When CaAgAl (No. 74) is calculated with r²SCAN, the bulk modulus is 64 GPa.
When a Li-site vacancy (VLi) in Li8N2Te (No. 109) (on the 16c site with fractional coordinates (0.19, 0.25, 0.55)) is calculated with r2SCAN with HSE06 band edges (remark: further charges may be stable), the ε(−/0) − Ev is 0.65 eV and the Ec − ε(−/0) is 2.74 eV.
When SrGaO2Cl (No. 12) is calculated with r²SCAN, the me* (DOS) is 0.42 m0, the effective conduction band density of states (300 K) is 6.9e+18 cm⁻³, the energy separation to the next conduction band is 2.04 eV, the hole effective mass is 5.3 m0, the valence-band density-of-states effective mass is 13 m0 and the effective density of states for holes at T = 300 K is 1.2e+21 cm⁻³.
When a film of AlSb(111)B [F-43m] on Sb2Te3(0001) [R-3m] is calculated with r2SCAN+rVV10, the ideal work of separation is 0.422 J m-2 and the minimum atom–atom distance between film and substrate is 2.68 Å.
When Zr3CN2 (No. 71) is calculated with r²SCAN, the reflectance (λ = 450 nm) is 13 %, the reflectance (λ = 550 nm) is 48 %, the reflectance (λ = 633 nm) is 77 % and the reflectance (λ = 650 nm) is 80 %.
We ran r2SCAN+rVV10 on BiFeO (P2/c) and found that its bandgap calculated with spin–orbit coupling (SOC) is 0.00 eV.
When Pa3UO8 (No. 166) is calculated with r²SCAN, the formation enthalpy is -3.8 eV per atom.
We ran GGA-PBEsol on NiCu2In4 (No. 166) (+3% (0001) biaxial strain, out-of-plane dimension fixed) and found that its frequency of the lowest Γ-point optical mode (negative values denote imaginary frequencies) is 63.69 cm-1.